Calculated properties

Cs2Ag3CeF12 in C2, No. 5 was studied in DFT-r2SCAN, where its formation energy equals -2.44 eV/atom.
Within DFT-r2SCAN, Sr2GeO4 in Pnma, No. 62 is found to have an energy above the convex hull of 23 meV atom⁻¹, a cohesive energy Ec of 5.41 eV/atom and a mass per unit volume of 4.96 g/cm³.
ZnWO4 in C2/c, No. 15 was studied in r2SCAN+rVV10 shifted to the HSE06 gap, where its b-axis refractive index at 589 nm equals 2.05, its RI at 589 nm (52° from the c axis) equals 2.16 and its 589 nm refractive index along an indicatrix axis inclined at 11° to a equals 2.31. Measurements on ZnWO4 (P2/c) find a refractive index of 2.19 (single crystal, at 633 nm).
CuV5O12 in C2, No. 5 was studied in r2SCAN+U, where its Bader partial charge averaged over Cu sites equals 1.08 e, its Bader partial charge averaged over V sites equals 2.25 e and its Bader partial charge averaged over O sites equals -1.03 e.
Within DFT-r2SCAN, the (100) surface of Nb2Pd3S8 in Pbam (ending in S over Pd, S, S, Nb and S) is found to have a calculated Eg,surf of 0.70 eV.
Within r2SCAN+rVV10, RbK2MgCl5 in Immm is found to have a hole mass along the b-axis of 0.79 m₀ and a hole effective mass along the c axis of 34 m₀.
Within PBEsol+DMFT, Ta5Cr2 in R-3m, No. 166 (-1.5% biaxial strain in the (0001) plane) is found to have a largest screened d-shell local moment in the paramagnetic phase of 0.308 μ_B, a maximum equal-time d-shell moment of 1.914 μ_B and a mass enhancement m*/m of 1.141.
The (10-10) facet of PbPtF6 in R-3m, No. 166 (terminated by F over 2 F and PbPt) was studied in DFT-r2SCAN, where its occupied surface-state energy referenced to the valence band top equals 0.55 eV and its mean tensile surface stress (τ11 + τ22)/2 equals 0.6 N/m.
Within DFT-HSE06, the (1 1 0) facet of CuSe2O5 in C2/c, No. 15 (terminated by O over Se and 2 O, from the bulk band edges) is found to have a valence band maximum below the vacuum level of 6.80 eV.
Within r2SCAN with HSE06 band edges, N on O's site in LiInMo3O8 in P3m1 (site 3d at 0.5 0.5 0.32) is found to have a number of singly occupied orbitals in the +1 charge state of 0.00, a number of singly occupied orbitals in the 0 charge state of 1 and a number of singly occupied orbitals in the -1 charge state of 0.00.
Within r2SCAN+rVV10, VBSe3 in R-3 (at 600 K) is found to have an ω at 50% κph accumulation (100 nm grains) of 61 1/cm and an ω at 90% κph accumulation (100 nm grains) of 144 1/cm.
Within DFT-r2SCAN, a neutral O vacancy in Ba2Nb15O32 in R-3, No. 148 (site 6c at 0 0 0.24, O-rich) is found to have a formation energy before relaxation of 5.63 eV and a ΔM_tot of 1.2 μ_B.